DFT results

hybrid DFT (HSE06) predicts that PbS [I4/mmm] has a theoretical layer band gap of 2.37 eV.
hybrid DFT (HSE06) gives C12H10Cl2Cu2N2 [P2_1/c] a theoretical layer band gap of 1.05 eV.
hybrid DFT (HSE06) gives GaCl [C2/m] a theoretical layer band gap of 1.49 eV.
hybrid DFT (HSE06) gives MnAt2 [P-3m1] a theoretical layer band gap of 3.29 eV.
hybrid DFT (HSE06) predicts that MnAlCl6 [C2] has a theoretical layer band gap of 1.62 eV.
r2SCAN+U+rVV10 gives NiSnBr6 [P-31c] a theoretical layer band gap of 2.40 eV, a theoretical layer least direct gap within one spin of 2.41 eV and a theoretical layer band gap with spin-orbit coupling of 2.27 eV.
r2SCAN+rVV10 gives MnCr3Te8 [R-3m] a theoretical layer band gap of 0.00 eV.
hybrid DFT (HSE06) predicts that C12H8CuN4O2 [P2_1] has a theoretical layer band gap of 3.34 eV.
hybrid DFT (HSE06) gives As2Se3 [P-3m1] a theoretical layer band gap of 1.16 eV.
hybrid DFT (HSE06) gives Sn2TeS3 [C2/m] a theoretical layer band gap of 1.27 eV.
r2SCAN+rVV10 gives Na2Se·5H2O [Cmcm] a theoretical layer band gap of 2.61 eV and a theoretical layer least direct gap of 2.66 eV.
r2SCAN+rVV10 predicts that VMoTe4 [Cm] has a theoretical layer band gap of 0.00 eV.